DFT results

Within r2SCAN, LuOsB$_{4}$ (Cmmm) (no spin) is found to have a density of 11.43 g cm⁻³, a cohesion energy of 6.83 eV atom⁻¹ and a total DOS at the Fermi energy of 0.16 per eV per atom. LiLuZnAs$_{2}$ (P3m1) was studied in r2SCAN, where its density equals 6.77 g cm⁻³ and its cohesion energy equals 3.64 eV atom⁻¹. Within r2SCAN+rVV10, averaged at 300 K, CuMg2I2Br3 (P21/m) is found to have an average effective mass of holes of 1.14 m0. C (Fd-3m) (+0.8% uniaxial strain along [001]) was studied in RPBE, where its lowest zone-centre optic mode frequency (negative when imaginary) equals 1267 cm⁻¹.